Computed values

According to r²SCAN, Ag5AsS5 (C2/m) has a volume per atom of 19.3 Å³/atom.

According to r²SCAN, LaO(NO3) (Pmmn) (remark: has imaginary modes; without LO-TO splitting) has a highest Γ-point phonon frequency of 1518 cm⁻¹.